compound	space group	functional	result
K2Hg3V2O8(OH)2	C2/m	r2SCAN	electric field gradient Vzz at K -1.32 ×10²¹ V/m²; electric field gradient asymmetry η at the potassium nucleus 0.79; K quadrupolar coupling constant CQ (absolute value) 1.92 MHz; highest pure quadrupole resonance frequency of potassium 1.05 MHz; electric field gradient Vzz at V -3.90 ×10²¹ V/m²; electric field gradient asymmetry η at the vanadium nucleus 0.37
Tl2AgSbBr6	P21/c	r2SCAN+rVV10	electric field gradient Vzz at Tl -3.61 ×10²¹ V/m²; electric field gradient asymmetry η at the thallium nucleus 0.18; electric field gradient Vzz at Ag 1.29 ×10²¹ V/m²; electric field gradient asymmetry η at the silver nucleus 0.69; electric field gradient Vzz at Sb 0.88 ×10²¹ V/m²; electric field gradient asymmetry η at the antimony nucleus 0.28
monoclinic Y₂Pd₂In	C2/c	r2SCAN	electric field gradient Vzz at Y 3.64 ×10²¹ V/m²; electric field gradient asymmetry η at the yttrium nucleus 0.25; electric field gradient Vzz at Pd 14.0 ×10²¹ V/m²; electric field gradient asymmetry η at the palladium nucleus 0.08; Pd quadrupolar coupling constant CQ (absolute value) 224 MHz; highest pure quadrupole resonance frequency of palladium 67.1 MHz
monoclinic ordered Ba₀.₅Sr₂.₅Au₂	C2/m	r2SCAN	electric field gradient Vzz at Ba 6.05 ×10²¹ V/m²; electric field gradient asymmetry η at the barium nucleus 0.07; Ba quadrupolar coupling constant CQ (absolute value) 34.6 MHz; highest pure quadrupole resonance frequency of barium 17.3 MHz
tetragonal LaAu₄	I4/mmm	r2SCAN	electric field gradient Vzz at La -12.3 ×10²¹ V/m²; electric field gradient asymmetry η at the lanthanum nucleus 0.00; La quadrupolar coupling constant CQ (absolute value) 61.3 MHz; highest pure quadrupole resonance frequency of lanthanum 13.1 MHz
SrCuO2	Cmcm	r2SCAN	electric field gradient Vzz at Sr 2.58 ×10²¹ V/m²; electric field gradient asymmetry η at the strontium nucleus 0.06; Sr quadrupolar coupling constant CQ (absolute value) 19.0 MHz; highest pure quadrupole resonance frequency of strontium 3.17 MHz; electric field gradient Vzz at Cu 2.36 ×10²¹ V/m²; electric field gradient asymmetry η at the copper nucleus 0.76
monoclinic MnAlTe₄	P2/m	r2SCAN+rVV10	electric field gradient Vzz at Mn 0.64 ×10²¹ V/m²; electric field gradient asymmetry η at the manganese nucleus 0.17; Mn quadrupolar coupling constant CQ (absolute value) 5.09 MHz; highest pure quadrupole resonance frequency of manganese 1.52 MHz; electric field gradient Vzz at Al -0.37 ×10²¹ V/m²; electric field gradient asymmetry η at the aluminum nucleus 0.42
monoclinic Sc₂CuSi₂	C2/m	r2SCAN	electric field gradient Vzz at Cu 1.29 ×10²¹ V/m²; electric field gradient asymmetry η at the copper nucleus 0.72; Cu quadrupolar coupling constant CQ (absolute value) 6.88 MHz; highest pure quadrupole resonance frequency of copper 3.73 MHz